crystal  space group  system  theory  remark  result
L10 CoPt  P4/mmm  -  PBEsol+DMFT  -  maximum long-time d-shell magnetic moment in the paramagnetic phase 1.412 Bohr magnetons; largest instantaneous d-shell magnetic moment 1.850 Bohr magnetons
Zr3TiFe2Al6  R3m  -  PBEsol+DMFT  -  maximum long-time d-shell magnetic moment in the paramagnetic phase 1.051 Bohr magnetons; largest instantaneous d-shell magnetic moment 2.008 Bohr magnetons; ratio of the quasiparticle effective mass to the band mass 1.517
ZrVS2Se2  P-6m2  -  PBEsol+DMFT  -  maximum long-time d-shell magnetic moment in the paramagnetic phase 0.704 Bohr magnetons; largest instantaneous d-shell magnetic moment 1.882 Bohr magnetons; ratio of the quasiparticle effective mass to the band mass 1.711
CuNiP  F-43m  -  PBEsol+DMFT  -  maximum long-time d-shell magnetic moment in the paramagnetic phase 0.074 Bohr magnetons; largest instantaneous d-shell magnetic moment 0.995 Bohr magnetons; ratio of the quasiparticle effective mass to the band mass 1.238
Li2CrBr4  C2/m  under biaxial strain of -0.8% in the (010) plane  PBEsol+DMFT  -  maximum long-time d-shell magnetic moment in the paramagnetic phase 3.988 Bohr magnetons; largest instantaneous d-shell magnetic moment 4.044 Bohr magnetons
RhSn2  I4/mcm  -  PBEsol+DMFT  -  maximum long-time d-shell magnetic moment in the paramagnetic phase 0.046 Bohr magnetons; largest instantaneous d-shell magnetic moment 1.154 Bohr magnetons
Ca2NbN3  C2/c  -3% biaxial strain in the (010) plane, other dimensions held  PBEsol+DMFT  -  maximum long-time d-shell magnetic moment in the paramagnetic phase 0.000 Bohr magnetons; largest instantaneous d-shell magnetic moment 1.580 Bohr magnetons
MnPd14Ag  P4/mmm  V_Pd^{0} defect (site 2 of 5), simulation box of 32 atoms  PBEsol+DMFT  -  maximum long-time d-shell magnetic moment in the paramagnetic phase 4.278 Bohr magnetons; largest instantaneous d-shell magnetic moment 4.340 Bohr magnetons
MgFe2Pd9  I4/mmm  I4/mmm chemical order, 56% hetero-pairs  PBEsol+DMFT  -  maximum long-time d-shell magnetic moment in the paramagnetic phase 2.971 Bohr magnetons; largest instantaneous d-shell magnetic moment 3.080 Bohr magnetons
CoNi2Pd  P4/mmm  under biaxial strain of +2% in the (001) plane  PBEsol+DMFT  -  maximum long-time d-shell magnetic moment in the paramagnetic phase 1.429 Bohr magnetons; largest instantaneous d-shell magnetic moment 1.811 Bohr magnetons; ratio of the quasiparticle effective mass to the band mass 3.239
K2MnHgCl6  P-1  -  PBEsol+DMFT  not the ground state  maximum long-time d-shell magnetic moment in the paramagnetic phase 4.834 Bohr magnetons; largest instantaneous d-shell magnetic moment 4.851 Bohr magnetons
Cs2CrClBr5  I4mm  under biaxial strain of +1.2% in the (001) plane  PBEsol+DMFT  -  maximum long-time d-shell magnetic moment in the paramagnetic phase 3.122 Bohr magnetons; largest instantaneous d-shell magnetic moment 3.359 Bohr magnetons
WVSe4  Cmm2  lattice fixed to that of WMoSe4  PBEsol+DMFT  -  maximum long-time d-shell magnetic moment in the paramagnetic phase 0.411 Bohr magnetons; largest instantaneous d-shell magnetic moment 1.856 Bohr magnetons; ratio of the quasiparticle effective mass to the band mass 1.294
ordered Hf0.75Ti0.25As  P3m1  -  PBEsol+DMFT  -  maximum long-time d-shell magnetic moment in the paramagnetic phase 0.121 Bohr magnetons; largest instantaneous d-shell magnetic moment 1.623 Bohr magnetons; ratio of the quasiparticle effective mass to the band mass 1.082
VAu7Cu8  Fmmm  close dopant pair  PBEsol+DMFT  -  maximum long-time d-shell magnetic moment in the paramagnetic phase 0.700 Bohr magnetons; largest instantaneous d-shell magnetic moment 2.055 Bohr magnetons
FePt4Ni4  I4/mmm  [100] axis strained uniaxially by -2.4%  PBEsol+DMFT  -  maximum long-time d-shell magnetic moment in the paramagnetic phase 2.706 Bohr magnetons; largest instantaneous d-shell magnetic moment 2.898 Bohr magnetons
Mn2FeCo4Ni5  Pmm2  -  PBEsol+DMFT  -  maximum long-time d-shell magnetic moment in the paramagnetic phase 3.099 Bohr magnetons; largest instantaneous d-shell magnetic moment 3.375 Bohr magnetons
Cu2AuGaSe4  I-42m  +2% equibiaxial strain in (100), other strain components zero  PBEsol+DMFT  -  maximum long-time d-shell magnetic moment in the paramagnetic phase 0.014 Bohr magnetons; largest instantaneous d-shell magnetic moment 0.366 Bohr magnetons; ratio of the quasiparticle effective mass to the band mass 1.004
Zr2IrRu3  R-3m  -  PBEsol+DMFT  -  maximum long-time d-shell magnetic moment in the paramagnetic phase 0.182 Bohr magnetons; largest instantaneous d-shell magnetic moment 1.563 Bohr magnetons; ratio of the quasiparticle effective mass to the band mass 1.164
CoPtNi3Al5  P4mm  P4mm order with 9% unlike pairs  PBEsol+DMFT  -  maximum long-time d-shell magnetic moment in the paramagnetic phase 0.311 Bohr magnetons; largest instantaneous d-shell magnetic moment 1.319 Bohr magnetons; ratio of the quasiparticle effective mass to the band mass 1.339
MnAl6Si2  P-62m  -  PBEsol+DMFT  -  maximum long-time d-shell magnetic moment in the paramagnetic phase 0.342 Bohr magnetons; largest instantaneous d-shell magnetic moment 1.867 Bohr magnetons; ratio of the quasiparticle effective mass to the band mass 1.208
VAu3  I4/mmm  neutral V vacancy, 32-atom cell  PBEsol+DMFT  -  maximum long-time d-shell magnetic moment in the paramagnetic phase 3.100 Bohr magnetons; largest instantaneous d-shell magnetic moment 3.318 Bohr magnetons
TaFeCo2As2  Pmc21  -  PBEsol+DMFT  -  maximum long-time d-shell magnetic moment in the paramagnetic phase 2.180 Bohr magnetons; largest instantaneous d-shell magnetic moment 2.515 Bohr magnetons
Mn2Co4AlSi  R-3m  -  PBEsol+DMFT  -  maximum long-time d-shell magnetic moment in the paramagnetic phase 3.285 Bohr magnetons; largest instantaneous d-shell magnetic moment 3.492 Bohr magnetons
ZrIrCoAl  F-43m  -  PBEsol+DMFT  -  maximum long-time d-shell magnetic moment in the paramagnetic phase 0.758 Bohr magnetons; largest instantaneous d-shell magnetic moment 1.539 Bohr magnetons; ratio of the quasiparticle effective mass to the band mass 2.400
Fe5BGe2  I4/mcm  -  PBEsol+DMFT  -  maximum long-time d-shell magnetic moment in the paramagnetic phase 1.357 Bohr magnetons; largest instantaneous d-shell magnetic moment 2.107 Bohr magnetons; ratio of the quasiparticle effective mass to the band mass 2.735
Zr2WTiTe8  C2/m  -  PBEsol+DMFT  -  maximum long-time d-shell magnetic moment in the paramagnetic phase 0.117 Bohr magnetons; largest instantaneous d-shell magnetic moment 1.567 Bohr magnetons; ratio of the quasiparticle effective mass to the band mass 1.026
MnFeCo3PtNi2  P2/m  -  PBEsol+DMFT  -  maximum long-time d-shell magnetic moment in the paramagnetic phase 3.228 Bohr magnetons; largest instantaneous d-shell magnetic moment 3.469 Bohr magnetons
Ta3Ru3AgAl  Pmm2  lattice fixed to that of Mo3Ru3AgAl  PBEsol+DMFT  -  maximum long-time d-shell magnetic moment in the paramagnetic phase 0.146 Bohr magnetons; largest instantaneous d-shell magnetic moment 1.545 Bohr magnetons; ratio of the quasiparticle effective mass to the band mass 1.108
Fe4IrAl5  P4/mmm  under biaxial strain of +0.8% in the (001) plane  PBEsol+DMFT  -  maximum long-time d-shell magnetic moment in the paramagnetic phase 0.652 Bohr magnetons; largest instantaneous d-shell magnetic moment 1.749 Bohr magnetons; ratio of the quasiparticle effective mass to the band mass 1.695
Co3Al2Si  P-3m1  -  PBEsol+DMFT  -  maximum long-time d-shell magnetic moment in the paramagnetic phase 0.291 Bohr magnetons; largest instantaneous d-shell magnetic moment 1.322 Bohr magnetons; ratio of the quasiparticle effective mass to the band mass 1.556
WCr2PtC  P4/mmm  lattice fixed to that of WCr2PtN  PBEsol+DMFT  -  maximum long-time d-shell magnetic moment in the paramagnetic phase 0.940 Bohr magnetons; largest instantaneous d-shell magnetic moment 2.231 Bohr magnetons; ratio of the quasiparticle effective mass to the band mass 1.868